[LDA] CaIrIn4 intermetallic in Pmma: unit cell volume = 263.8 Å³, number of atoms in the cell = 12
[r²SCAN+rVV10] InV4Te8 (indium vanadium telluride) in F-43m: unit cell volume = 1422 Å³, number of formula units Z = 4
[MACE-MPA-0 (machine-learned potential)] HgS (mercury sulfide) in R3m: unit cell volume (hexagonal axes) = 814.7 Å³, number of formula units Z = 15
[PET-MAD-S 1.6+D3(BJ) (machine-learned potential)] Au2 Br1 I1 S2 in P1: unit cell volume = 162.5 Å³, number of formula units Z = 1
[r2SCAN] Ac2GaN3 in C2/c: unit cell volume (48 atoms) = 816.5 Å³
[LDA] Br1 N1 Th1 in P4/nmm (remark: doubtful: it relaxed to a cell whose proportions differ from the given one's by over 8%): unit cell volume = 119.5 Å³, number of formula units Z = 2, volume per atom = 19.92 Å³
[rMS-RPBEl] GaScIn2N4 (gallium scandium indium nitride) in Cmmm: unit cell volume = 189.6 Å³, number of formula units Z = 2
[MACE-MPA-0+D3(BJ) (machine-learned potential)] Hf4TiSnS12 (hafnium titanium tin sulfide) in P-1: unit cell volume = 383.8 Å³, number of formula units Z = 1, volume per atom = 21.32 Å³
[r2SCAN] Y2CrO6 (yttrium chromium oxide) in C2/c: unit cell volume = 441.4 Å³, number of formula units Z = 4
[r2SCAN] NaSrB12 in Fm-3m: unit cell volume (Z = 4) = 578.5 Å³
[LDA] FeAu2Ga intermetallic in Fm-3m (remark: not the ground state): unit cell volume = 239.3 Å³, number of formula units Z = 4
[MACE-MPA-0 (machine-learned potential)] Al3 As1 B2 Sb4 in Imm2: unit cell volume = 474.4 Å³, number of atoms in the cell = 20